At the rVV10 level, C6H3I2NSe3 [P-1] shows a calculated lowest direct band-gap energy E_dir of 0.294 eV.
At the vdW-DF3-opt2 level, CaS [R3m, rhombohedral] shows a calculated lowest direct band-gap energy E_dir of 3.100 eV. In the lab, CaS (Fm-3m) shows a smallest direct gap of 5.3 eV.